Crystal	Space group	System	Method	Result
BiAl2Pd2Ir	P4/nmm, tetragonal	compare: mixture	DFT (PBEsol)	volume in PBEsol 16.89 Å³ per atom; formation energy in PBEsol -0.699 eV per atom
InMnHf2	P4/mmm, tetragonal	compare: mixture	DFT (PBEsol)	volume in PBEsol 18.20 Å³ per atom; formation energy in PBEsol -0.197 eV per atom; largest moment on an atom in PBEsol 0.00 μB